According to r2SCAN+rVV10 with HSE06 band edges, the ZnS(110) [F-43m]/Zn2V2O7(021) [C2/m] heterojunction has a barrier height for holes going from ZnS to Zn2V2O7 of 1.83 eV and a barrier height for electrons going from Zn2V2O7 to ZnS of 1.78 eV.
According to r²SCAN, SrAl2O4 (P2_1/c) has a mass density of 3.60 g/cm3, an energy above the convex hull of competing phases of -9 meV atom⁻¹ and a cohesive energy (E_coh) of 6.23 eV per atom.
According to r²SCAN, triclinic Ca5(AsO4)3F apatite has a B/G of 2.14, a longitudinal sound velocity of 5.92 km/s, a transverse sound velocity of 3.17 km/s, an average speed of sound of 3.54 km/s, a Debye temp. of 445 K and a minimal lattice thermal conductivity (k_min) of 1.2 W/mK.
At the r²SCAN level, LiAu3Sn4 (P6_3mc) shows an unscreened plasma energy of the conduction electrons of 4.61 eV, a smallest principal Drude plasma energy ħω_p of 3.48 eV, a lowest plasmon energy of 12.66 eV, a Q_LSP (−ε′/ε″) at 633 nm of 0.52, a solar absorptivity of the opaque material of 28 % and a visible light transmittance of a 10 nm film of 15 %.
According to HSE, Nb3W3AlSn (R3) has a frequency of the lowest Γ-point optical mode (negative values denote imaginary frequencies) of 82.71 cm-1.
According to r²SCAN, AcPdScSe3 (P2_1/m) has a distance to the convex hull of 72 meV atom⁻¹, a cohesive energy (E_coh) of 4.98 eV per atom, a mass density of 7.20 g/cm3 and a formation energy with SOC of -1.766 eV per atom.
At the r²SCAN level, Zr2ZnAl3 (P63/mmc) shows a spin polarization of the density of states at the Fermi level of 10 %.
According to vdW-DF2, K3Rb3H4Cl2 (C2) (remark: doubtful) has a harmonic average of the effective mass of holes over crystal directions of 2.705 m0.
According to GGA-PBEsol, Rb2AsCl5 (I4mm) has a ΔHf of -1.42 eV per atom.
At the r²SCAN level, Cu4InP10 (R3m) shows a R at λ = 450 nm of 38 %, a R at λ = 550 nm of 36 %, a R at λ = 633 nm of 35 % and a R at λ = 650 nm of 34 %.
According to r²SCAN, Al3PAs2 (P3m1) (at 6 GPa) (remark: without LO-TO splitting) has a highest phonon wavenumber at q = 0 (without LO–TO splitting) of 469 cm-1.
According to HSE06 with spin–orbit coupling, ordered Ge0.25Si0.75 (P-4m2) has a Seebeck coefficient α at 600 K without doping of 100 μV/K and a Seebeck coefficient α at 900 K without doping of 78 μV/K.
According to r²SCAN, Sr2MoO5 (P1) has an average Sr Bader charge of 1.62 e, an average Mo Bader charge of 2.74 e and an average O Bader charge of -1.20 e.
At the r²SCAN level, vanadium interstitial migration in zinc blende AlAs (q=+2, unpaired electrons: 3) shows a migration barrier in all three dimensions of 1.80 eV.
According to r²SCAN, KGe3TaO9 (P-6c2) has a K 3p orbital occupancy per atom of 6.0, a barycentre of the filled part of the K 3p band referenced to the valence band edge Ev of -10.92 eV, a Ge 4s orbital occupancy per atom of 0.5, a barycentre of the filled part of the Ge 4s band referenced to the valence band edge Ev of -7.31 eV, a Ge 4p orbital occupancy per atom of 0.9 and a barycentre of the filled part of the Ge 4p band referenced to the valence band edge Ev of -4.00 eV.
At the r2SCAN with HSE06 band edges level, Sr on Ag's site in La3AgSiSe7 (P63) (in the growth that favours it most) shows a midgap formation energy of 1.67 eV.
According to r²SCAN, Ti3Ta2MoB4 (Amm2) has a V/N of 11.8 Å^3/atom.
According to r²SCAN, ZrCrGa5 (P4/mmm) has a minimum chromium–gallium bond distance d_min of 2.52 Å and a minimum zirconium–gallium bond distance d_min of 2.88 Å.
According to HSE, KCuHgS2 (P2/c) has a calculated bandgap energy of 2.48 eV.
According to r2SCAN+rVV10, CaIn3Bi4 (C2/m) has a plasma energy of 5.69 eV, an RMS Fermi velocity of 8.94 ×10⁵ m/s, a ρλ of 14.6 ×10⁻¹⁶ Ω m², a minimum unscreened plasma frequency of 4.16 eV, a largest intraband plasma frequency of 6.69 eV and a resistivity–mean free path product along the best axis of 11.2 ×10⁻¹⁶ Ω m².
At the HSE level, Rb3CaNp2O9 (P-3m1) shows a largest magnitude of the magnetisation integrated over one Np-centred atomic sphere of 0.99 μ_B.
At the r²SCAN level, AlSbO4 (I4_1md) (at 300 K) shows a lattice thermal conductivity κL of 29 W/mK, a lattice thermal conductivity κl in the absence of isotopic disorder of 29 W/mK, a phonon thermal conductivity κph in grains of size 100 nm of 15 W/mK, a lattice thermal diffusivity of 11 mm²/s, a CV per unit volume of 2.75 MJ/(m³ K) and a heat-capacity-weighted anharmonic phonon linewidth as a percentage of frequency of 0.74.
According to HSE, the (11-20) Cs2NaMnH6 surface (P-3m1) (9.3 Å film) has a slab thickness between the outermost nuclei of 8.360 Å and a minimum atomic pair distance r_min of 1.657 Å.
At the r2SCAN+rVV10 level, Hf2NbIn (Cmcm) shows a mass density of 11.50 g/cm3, an energy above the convex hull of competing phases of 16 meV atom⁻¹, a cohesive energy (E_coh) of 5.87 eV per atom and a N(EF) of 0.82 per eV per atom.